Crystal, Space group, Case, Functional, Remark, Result
SrPdAg2In, Imm2, -, r²SCAN, -, enthalpy of formation -0.37 eV per atom
Cd4Te3S, Pmm2, F_S, r²SCAN+rVV10 with HSE06 band edges, -, "ZPL position for hole capture by a center of charge -1 0.83 eV; d_FC (hole capture, initial charge state -1) 0.38 eV; ⟨ħω⟩ (h⁺ capture, initial q = -1) 17 meV; Huang–Rhys factor (lower bound) for hole capture in the -1 charge state 22.6; classical nonradiative hole-trapping barrier (defect charge -1 before capture) 0.13 eV; peak emission energy E_em for hole capture at charge -1 (if radiative) 0.45 eV"
In3AlZn2O8, R-3m, -, SevenNet-0 (machine-learned potential), -, arithmetic mean of the Voigt and Reuss shear moduli 55.56 GPa; VRH-averaged elastic modulus E 147.8 GPa; highest phonon frequency at q = 0 for the cell used in the calculation 594.3 cm-1; mixing energy relative to ZnAl2O4 and ZnIn2O4 in the Fd-3m structure 51.23 meV/atom; Poisson's ratio (Voigt–Reuss–Hill average) 0.330; longitudinal acoustic velocity (polycrystalline average) 6.035 km s⁻¹
amorphous O0.6Al0.4, -, Ga_Al, HSE06, this method missed its lab check; a learned potential made the glass, "1σ site-to-site variation in the vertical trap level above E_V, charge state change +1 to 0 0.21 eV; 1σ site-to-site variation in the vertical trap level above E_V, charge state change -1 to 0 0.44 eV; 1σ site-to-site variation in the vertical trap level above E_V, charge state change -2 to -1 0.39 eV"
ZnScSi, P63/mmc, -, r²SCAN, -, lightness (L*) 77; a* (CIELAB colour) 1; colour coordinate b* 3; C* 3
Fe5WHf2B2, P4/mbm, -, r²SCAN, -, average Bader volume per Hf atom 11.9 Å3; average Bader volume per W atom 15.4 Å3; average Bader volume per Fe atom 11.7 Å3; average Bader volume per B atom 8.6 Å3
PuK3O4, Cmmm, -, r²SCAN+U, -, shortest Pu–O distance 1.96 Å; shortest K–O distance 2.66 Å
Y2ScRhGa3Sn2, Amm2, -, r²SCAN, -, lightness (L*) 78; a* (CIELAB colour) -2; colour coordinate b* 2; C* 3